Calculations on MgCa2H6 in P-3m1 with PBEsol+D3(BJ) yield a formation energy of -0.61 eV/atom.
With r²SCAN shifted to the HSE06 gap with spin–orbit coupling, we obtain for NpAuBaO6 in C2 a refractive index at 589 nm (at 8° from c) of 2.07, a refractive index at 589 nm (along b) of 2.34 and a refractive index at 589 nm (nearly perpendicular to the bc plane) of 2.35.
Calculations on YScS3 in Pnma with DFT-r2SCAN yield a mean on site force constant (Y) of 111 N/m, a mean on site force constant (Sc) of 146 N/m and a mean on site force constant (S) of 115 N/m.
Calculations on the (111) surface of Pb2SnO4 in P42/mbc with DFT-r2SCAN yield a surface energy of 0.69 J/m2.
With DFT-r2SCAN, we obtain for Sn3Zr5Si in P6_3/mcm a permittivity at 633 nm (ε1) of 5.9 and a permittivity at 633 nm (ε2) of 23.
Calculations on C9H10N4O3 in P-1 with r²SCAN+rVV10 yield a volume of 9.4 Å³/atom.
Calculations on C11H16ClNO2 in P-1 with r²SCAN+rVV10 yield a volume of 8.8 Å³/atom.
Calculations on Pt3Hf3Sb4 in I-43d with DFT-r2SCAN yield an electrons per atom (filled shells, Hf 5d) of 2.9, a band centre from the valence band top (filled shells, Hf 5d) of -2.53 eV, an electrons per atom (filled shells, Pt 5d) of 9.0, a band centre from the valence band top (filled shells, Pt 5d) of -4.05 eV, an electrons per atom (filled shells, Sb 5s) of 1.6 and a band centre from the valence band top (filled shells, Sb 5s) of -9.63 eV.
With MACE-MPA-0 (machine-learned potential), we obtain for ZnLaN in P4_2/mmc a shear modulus (Hill average) of 34.55 GPa, a Young's modulus (Hill average) of 90.88 GPa, an elastic constant C11 of 153.5 GPa, an elastic constant C12 of 70.84 GPa, an elastic constant C13 of 59.78 GPa and an elastic constant C33 of 87.08 GPa.
With r²SCAN with spin–orbit coupling, we obtain for p-type transport in wurtzite AlAs a highest power factor over relaxation time (300 K) of 5.3 ×10¹⁰ W/(m K² s), a highest power factor over relaxation time (600 K) of 20 ×10¹⁰ W/(m K² s) and a highest power factor over relaxation time (900 K) of 41 ×10¹⁰ W/(m K² s).
With DFT-r2SCAN, we obtain for MnNb2Zr in P4/mmm a volume of 17.3 Å³/atom.
Calculations on RhCaF6 in R-3 with DFT-r2SCAN yield a bulk over shear modulus of 1.19, a longitudinal sound speed of 3.10 km/s, a transverse sound speed of 1.95 km/s, a mean sound speed of 2.14 km/s, a Debye temperature of 261 K and a minimum lattice thermal conductivity of 0.65 W/(m K).
Calculations on C21H14NOP in P2_1 with DFT-HSE06 yield a calculated band gap of 3.06 eV.
With DFT-r2SCAN, we obtain for Ba2F5 in Ibam (remark: has imaginary modes; without LO-TO splitting) a highest zone-center phonon frequency of 280 cm-1.
With DFT-PBEsol, we obtain for Cd3STe2 in Imm2 (-3% biaxial strain in the (001) plane, other dimensions held) a lowest optical phonon at the zone centre (negative if imaginary) of 27.50 cm⁻¹.
With DFT-HSE06, we obtain for LuTlS2 in R-3m a calculated least direct gap of 3.23 eV, a calculated band gap with spin-orbit coupling of 1.60 eV and a calculated least direct gap with spin-orbit coupling of 3.10 eV.
With DFT-r2SCAN, we obtain for stannite ZnCu2GeS4 in I-42m (remark: signs depend on the cell's orientation) a second-harmonic coefficient (d14) of -45.6 pm/V.
Calculations on InGaP2(001) covered by TiPt8 with r²SCAN with HSE06 band edges (remark: this method failed its lab check) yield an electron barrier of 0.88 eV and a hole barrier of 0.85 eV.
With r²SCAN+U, we obtain for Pd3MnBi2O8 in P-1 a site moments (Mn) of 3.16 μB.
Calculations on cubic LaZn(100) on top of orthorhombic La3TaO7(001) with r²SCAN+rVV10 yield a shortest distance across of 2.29 Å.
With r²SCAN+rVV10, we obtain for CsGaHfCl6 in P-31c an electrons per atom (filled shells, Cs 5p) of 6.0, a band centre from the valence band top (filled shells, Cs 5p) of -6.99 eV, an electrons per atom (filled shells, Ga 4s) of 2.0, a band centre from the valence band top (filled shells, Ga 4s) of -2.20 eV, an electrons per atom (filled shells, Ga 4p) of 0.8 and an electrons per atom (filled shells, Hf 5d) of 2.4.
With r²SCAN+rVV10, we obtain for C11H9ClN2O2 in P-1 a mean electron effective mass of 3.30 m_e.
Calculations on PtMgBa in P4/nmm with DFT-r2SCAN yield a plasma frequency of 3.21 eV, a rms Fermi velocity of 6.29 ×10⁵ m/s, a resistivity times mean free path of 31.4 ×10⁻¹⁶ Ω m², a lowest plasma frequency of 2.43 eV, a highest plasma frequency of 3.54 eV and a resistivity times mean free path along best axis of 26.7 ×10⁻¹⁶ Ω m².
Calculations on C8H8OS2 in P-1 with r²SCAN+rVV10 yield a formation energy of -0.10 eV/atom.